[HSE06+D3(BJ)] C2H6Hg2O6S2 [No. 15], at 3 gigapascals: electron effective mass = 0.65 m_0
[r2SCAN] GaNbPd2 [No. 22]: cell volume per atom = 15 Å³/atom
[r2SCAN] Au3Bi4Pd [No. 25]: imaginary part of the interband dielectric function at 3 eV = 13, imaginary part of the interband dielectric function at 5 eV = 5.7
[r2SCAN shifted to the HSE06 gap] F8LiNaYb2 [No. 63]: refractive index n (λ → ∞) = 1.42, clamped-ion dielectric permittivity ε(∞) = 2.03, n(589 nm) = 1.43, optical anisotropy Δn in the long-wavelength limit = 0.004, birefringence at 589 nm = 0.004, Abbe coefficient = 160
[r2SCAN] AlFe14Ge [No. 65]: mass density = 7.66 g/cm^3
[r2SCAN+rVV10] AuMg2RhSb2 [No. 122]: mass density = 7.83 g/cm^3, decomposition energy (negative if stable) = 9 meV/atom, cohesive energy = 3.68 eV/atom, DOS(EF) = 0.43 per eV per atom
[r2SCAN+SOC] La2SnS5 [Pbam], electrons (remark: The undoped crystal's own electrons and holes change the coefficient by 10 μV/K or more up to 10¹⁹ per cm³ at 600 K and up to 10¹⁹ at 900 K, and the second set's often at heavier doping and lower temperature too. Those values hang on the gap, and on giving electrons and holes the same relaxation time. r2SCAN usually makes a gap too narrow. HSE06 gives these bands a gap of 0.60 eV): max. power factor/τ (Seebeck magnitude ≥ 100 μV/K, T = 600 K) = 4.7 ×10¹⁰ W/(m K² s), max. power factor/τ (Seebeck magnitude ≥ 100 μV/K, T = 900 K) = 9.8 ×10¹⁰ W/(m K² s)
[r2SCAN] CoCsH6K2 [No. 148]: zz component of the H electric-field-gradient tensor in its principal axis system = 1.15 ×10²¹ V/m², asymmetry parameter η of the H EFG tensor = 0.03, H quadrupolar coupling magnitude = 0.079 MHz, H NQR frequency ν_NQR (highest line) = 0.060 MHz
[r2SCAN+rVV10] Ba2AuZn [R3m]: average volume of barium atoms by Bader partitioning = 47.7 Å^3, average volume of gold atoms by Bader partitioning = 35.0 Å^3, average volume of zinc atoms by Bader partitioning = 24.9 Å^3
[r2SCAN0] ordered GaSe0.25S0.75 [No. 8]: computed lowest direct bandgap = 3.131 eV
[PBEsol] As4Mg3Rb2Si [No. 21]: E_f = -0.5 eV/atom
[r2SCAN+SOC] C13H16I2N4O [No. 2]: VB spin splitting = 0.00 meV, spin-splitting coefficient αVB = 0.00 eV Å, spin-orbit-induced spin splitting in the conduction band = 0.00 meV, conduction band spin splitting parameter αc = 0.00 eV Å